AgScS2 (R-3m, no. 166), temperature: 600, bands: hse06, carriers: holes, doping: 19; AMSET without the carriers' screening of phonons (r²SCAN's bands fitted to HSE06's, with spin-orbit coupling); Fröhlich scattering fraction for holes in the impurity-free crystal at 600 K 82 %; Fröhlich scattering rate for holes in the pristine material at 600 K 325.4 per ps; AMSET electrical conductivity at 600 K for a hole concentration of 10¹⁹ cm⁻³ 12 S/cm; AMSET-predicted Seebeck coefficient α at n_h = 10¹⁹ cm⁻³ and T = 600 K 486 uV/K
chalcopyrite MgGeAs2; AMSET without the carriers' screening of phonons (r²SCAN's bands fitted to HSE06's, with spin-orbit coupling); Fröhlich scattering fraction for holes in the impurity-free crystal at 600 K 93 %; best-to-worst-axis S²σ ratio at 600 K from AMSET, at the hole concentration that maximises the best-axis S²σ 1.1; peak thermoelectric power factor (PF) for holes along the most favorable axis calculated with AMSET at 600 K 24.5 μW/(cm K²); AMSET electrical conductivity at 600 K for a hole concentration of 10¹⁹ cm⁻³ 86 S/cm; AMSET carrier mobility at a p-type doping level of 10¹⁹ cm⁻³ and T = 600 K 54 cm²/Vs